Computed values

| Compound | Space group | Method | Total energy with respect to the Immm structure [meV/atom] |
|---|---|---|---|
| cubic GaO (gallium(II) oxide) | F-43m | GFN1-xTB (tight binding) | 575.5 |